r²SCAN gives La8PtAg2 (C2/m) an absorptive part of the interband relative permittivity at 0.5 eV of 90, an absorptive part of the interband relative permittivity at 0.75 eV of 67, an absorptive part of the interband relative permittivity at 1 eV of 52, an absorptive part of the interband relative permittivity at 1.25 eV of 41, an absorptive part of the interband relative permittivity at 1.5 eV of 34 and an absorptive part of the interband relative permittivity at 2 eV of 21. r2SCAN+rVV10 gives C12H6N4O2S2 (P21/c) a ΔHf of 0.03 eV per atom. r²SCAN gives a (111)-oriented double perovskite Ba2YIrO6 surface a surface formation energy of 1.52 J m-2. r²SCAN gives Rb2OsF8 (Imm2) an average electron effective mass of 10.00 m0. r2SCAN + spin-orbit coupling predicts that Sn2SeS (Pmn21) (remark: The undoped crystal's own electrons and holes change the coefficient by 10 μV/K or more up to 10¹⁸ per cm³ at 900 K, and the second set's often at heavier doping and lower temperature too. Those values hang on the gap, and on giving electrons and holes the same relaxation time. r2SCAN usually makes a gap too narrow. HSE06 gives these bands a gap of 1.01 eV) has an undoped electrical conductivity over relaxation time along the a axis at 600 K of 0.0027 ×10¹⁸ per Ω m s, an undoped electrical conductivity over relaxation time along the a axis at 900 K of 0.073 ×10¹⁸ per Ω m s, an intrinsic σ/τ along b at 600 K of 0.00078 ×10¹⁸ per Ω m s, an intrinsic σ/τ along b at 900 K of 0.032 ×10¹⁸ per Ω m s, a relaxation-time-normalized electrical conductivity of the undoped crystal parallel to the c axis at 600 K of 0.0021 ×10¹⁸ per Ω m s and a relaxation-time-normalized electrical conductivity of the undoped crystal parallel to the c axis at 900 K of 0.056 ×10¹⁸ per Ω m s. r2SCAN+U predicts that Rb2NaFeO4 (C2) has an n-type DOS effective mass of 9.8 m0, an electron effective density of states (Nc) at 300 K of 7.7e+20 per cm³, a gap to the next-higher conduction band in the same spin channel of 0.35 eV, a hole mass of 5.2 m0, a mh* (DOS) of 7.7 m0 and a valence-band effective DOS at 300 K of 5.3e+20 per cm³. HSE06 predicts that Cs2HfBr2I4 (C2/m) has a ΔHf of -1.63 eV per atom. r²SCAN gives Ti4Pd5Al (Pmmm) a product of resistivity and electron mean free path along the least favourable axis of 36.4 ×10⁻¹⁶ Ω m². r2SCAN and r2SCAN+rVV10 gives CaBiBS4 (C2/m) an ε∞ of 6.04, an ionic dielectric constant of 20.7, a RI of 2.46, a Δn of 0.578, an optical reflectivity at photon energies below Eg of 0.178 and an electronic polarizability volume of 24.1 Å³ per formula unit. r²SCAN predicts that the C_{Ge} defect (site 7 of 11) in Sn2Ge11Si3 (Pm) (1 in every 22 substituted) has a cell length a of 6.982 Å, a unit-cell edge length b of 4.000 Å, a lattice parameter c of 13.28 Å, a ⟨dNN⟩ (dopant site, 4-fold coordination) of 2.140 Å and a change in average atomic volume of -3.701 %. r²SCAN predicts that Rb2Li3Cl5 (Immm) has a conduction-band effective mass along a of 0.49 m0, an effective electron mass in the b direction of 0.60 m0 and an electron mass parallel to the c-axis of 0.91 m0. r²SCAN predicts that SrNi5Si2 (Immm) has a bulk modulus B0 of 114 GPa. HSE06 predicts that PdPtAg10 (C2/m) has a theoretical bandgap of 0.00 eV. r2SCAN+rVV10 gives Ca2MgBiSb (Cmc21) (absolute temperature 300 K) a 50% thermal conductivity accumulation frequency of 31 cm⁻¹ and a 90% thermal conductivity accumulation frequency of 110 cm⁻¹. r²SCAN predicts that Ca2AuZn3Al4 (P-4m2) has a Vzz at the Ca nucleus of 0.86 ×10²¹ V/m², an EFG asymmetry parameter η at the Ca site of 0.08, a modulus of the calcium nuclear quadrupole coupling e²Qq/h of 0.850 MHz and a highest-frequency Ca NQR line of 0.182 MHz. MACE-MPA-0 (machine-learned potential) predicts that LiCuHgSnS4 (I-4) has a lowest optical-branch frequency at the BZ center (negative for an imaginary mode) of 47.80 cm⁻¹. r²SCAN predicts that Co6Zn2CN (P4/mmm) has a spectral reflectance R(λ) at 450 nm of 42 %, a spectral reflectance R(λ) at 550 nm of 51 %, a spectral reflectance R(λ) at 633 nm of 54 % and a spectral reflectance R(λ) at 650 nm of 56 %. r²SCAN gives Cr5Te6 (P-31c) a theoretical width of the forbidden gap in the insulating spin sub-band of 0.91 eV. r²SCAN predicts that a (0001)-oriented Na6PdSi2 surface (R-3m) has an E_vac − EF of 2.42 eV. r²SCAN predicts that Sr2PdGa4Ge3 (P-4m2) has a real relative permittivity (n² − k²) at 633 nm of -2.0 and an ε″(633 nm) of 25. r2SCAN+rVV10 gives Sc4GeTe4 (C2/m) a √⟨u²⟩ per Cartesian component for Sc at 0 K of 0.048 Å, a √⟨u²⟩ per Cartesian component for Ge at 0 K of 0.040 Å and a √⟨u²⟩ per Cartesian component for Te at 0 K of 0.038 Å. RPBE gives half-Heusler hafnium nickel stannide a ΔHf of -0.58 eV per atom. r²SCAN predicts that Ba6PdAu2 (Pnnm) has a Ba 5d projected DOS at the Fermi level (states/eV per Ba atom) of 0.61, a Pd 4d projected DOS at the Fermi level (states/eV per Pd atom) of 0.036 and an Au 5d projected DOS at the Fermi level (states/eV per Au atom) of 0.014. r2SCAN+rVV10 gives Ba8Au2O (C2/m) a saturation magnetization of 0.043 T and a spin polarization ratio at the Fermi level of -13 %. r²SCAN gives chromium germanium carbide MAX phase a ΔHf of -0.05 eV per atom. r²SCAN gives Sc4Ir2Au (R-3m) a bulk modulus B0 of 127 GPa. r2SCAN+rVV10 gives W2Te3Se (P-6m2) an energy offset between the first and second valence bands of 0.08 eV. r²SCAN gives ScMnNiGe2 (I-4m2) a total magnetic moment per atom of 0.00 μB/atom. r²SCAN predicts that SrAu9Al2 (I41/amd) has a mean Bader charge on strontium atoms of 1.52 e, a mean Bader charge on gold atoms of -0.58 e and a mean Bader charge on aluminum atoms of 1.86 e. r2SCAN+U gives CsCuF4 (I4/mcm) a ΔHf of -2.08 eV per atom. r²SCAN gives Li2NbO3 (C2/m) a ΔHf of -2.54 eV per atom. r2SCAN+U gives BaCo(SO4)2 (P-1) a percent change in lattice parameter a per 1% change in volume of 0.49, an axial strain εb (%) at a volume strain of 1% of 0.48 and a per cent change in c-axis length for a unit-cell volume change of 1 per cent of 0.27.